DFT results

## ZnBi$_{2}$O$_{4}$ (C2/m)
r²SCAN results
unit cell volume: 214.7 Å³
number of atoms in the cell: 14
volume per atom: 15.34 Å³

## PdRh$_{2}$ (P$\bar{3}$m1)
vdW-DF2 results
unit cell volume (3 atoms): 47.64 Å³

## HfZr2Si3O12 (P2)
SevenNet-0 (machine-learned potential) results
unit cell volume: 296.4 Å³
number of atoms in the cell: 18

## GaSc$_{3}$N$_{4}$ (P$\bar{4}$3m)
PBE results
unit cell volume: 111.6 Å³
number of formula units Z: 1

## Ag5Sn (R32)
vdW-DF-cx results
unit cell volume (hexagonal axes): 326.5 Å³
number of atoms in the cell: 18
volume per atom: 18.14 Å³

## In$_{4}$NAs$_{3}$ (Amm2)
HSE06 results
unit cell volume (16 atoms): 396.2 Å³

## LuCdF$_{5}$ (Cc)
PBE0 results
unit cell volume: 363.4 Å³
number of formula units Z: 4

## SrPt$_{2}$As$_{2}$ (P4/nmm)
MACE-MPA-0 (machine-learned potential) results
unit cell volume: 204.8 Å³
number of atoms in the cell: 10

## Y$_{2}$GaSi$_{2}$ (C2/m)
r²SCAN+D3(BJ) results
unit cell volume: 201.1 Å³
number of formula units Z: 2

## K$_{2}$AuInI$_{6}$ (P4/mmm)
PBE results
unit cell volume: 422.2 Å³
number of atoms in the cell: 10

## Na$_{2}$SrPuF$_{8}$ (I$\bar{4}$m2)
r²SCAN results
unit cell volume: 342.2 Å³
number of formula units Z: 2
volume per atom: 14.26 Å³

## Rb$_{2}$SnPo$_{2}$ (Ibam)
r²SCAN results
unit cell volume (20 atoms): 977.3 Å³
volume per atom: 48.86 Å³

## tetragonal GeO$_{2}$
SevenNet-0 (machine-learned potential) results
unit cell volume: 58.49 Å³
number of formula units Z: 2

## Hf$_{2}$Ti$_{2}$AlN$_{3}$ (P6$_{3}$/mmc)
PET-MAD-S 1.6 (machine-learned potential) results
unit cell volume (Z = 2): 200.1 Å³
volume per atom: 12.50 Å³

## Ni$_{4}$Pt$_{2}$Ge (P1)
r²SCAN results
unit cell volume (Z = 2): 175.3 Å³

## W$_{3}$Fe$_{2}$C (P4$_{1}$32)
PBE results
unit cell volume: 307.4 Å³
number of formula units Z: 4

## ScRu$_{3}$Au (Cm)
r²SCAN results
unit cell volume (Z = 2): 153.6 Å³

## Sc$_{3}$NiIr$_{2}$ (Cmmm)
r²SCAN results
unit cell volume: 195.8 Å³
number of atoms in the cell: 12
volume per atom: 16.32 Å³

## ScYAl$_{2}$O$_{6}$ (P$\bar{3}$m1)
MACE-MPA-0 (machine-learned potential) results
unit cell volume (Z = 1): 113.1 Å³
volume per atom: 11.31 Å³

## NiAs-type MgS (P6$_{3}$/mmc)
HSE06 results
unit cell volume (4 atoms): 70.42 Å³

## CaLa2Li3 (P4/mmm)
r²SCAN results
unit cell volume: 182.7 Å³
number of atoms in the cell: 6

## Pt$_{3}$PbSn$_{5}$ (Imm2)
PBEsol results
unit cell volume: 411.5 Å³
number of atoms in the cell: 18

## Heusler Rh$_{2}$MnSn
r²SCAN results
unit cell volume (16 atoms): 244.5 Å³

## NaSH (Cmc2$_{1}$)
r²SCAN+rVV10 results
unit cell volume: 202.2 Å³
number of atoms in the cell: 12

## diamond cubic Si
SCAN results
unit cell volume (8 atoms): 159.8 Å³
volume per atom: 19.98 Å³

## ordered Sr$_{0.5}$Ca$_{0.5}$Mo$_{0.5}$W$_{0.5}$O$_{4}$ (I$\bar{4}$)
SevenNet-l3i5 (machine-learned potential) results
unit cell volume: 347.2 Å³
number of atoms in the cell: 24
volume per atom: 14.47 Å³

## MgMoO$_{4}$ (Cmcm)
rVV10 results
unit cell volume: 320.0 Å³
number of atoms in the cell: 24

## Sr$_{2}$MgB$_{2}$S$_{6}$ (C2/m)
PBEsol results
unit cell volume (22 atoms): 450.7 Å³
volume per atom: 20.49 Å³

## Hg$_{2}$PI (R3m)
SevenNet-l3i5 (machine-learned potential) results
remark: doubtful: it relaxed to a cell whose proportions differ from the given one's by over 8%
unit cell volume (hexagonal axes, Z = 3): 423.1 Å³
volume per atom: 35.26 Å³

## C$_{12}$H$_{2}$AgBr$_{2}$N$_{4}$ (P$\bar{1}$)
r²SCAN+rVV10 results
unit cell volume: 557.3 Å³
number of atoms in the cell: 42

## Sc3Ag3VS8 (R-3m)
PET-OMat-S (machine-learned potential) results
unit cell volume (hexagonal axes): 912.9 Å³
number of atoms in the cell: 45

## Nb$_{2}$VMo$_{2}$ (R$\bar{3}$m)
r²SCAN results
unit cell volume (hexagonal axes, 15 atoms): 240.0 Å³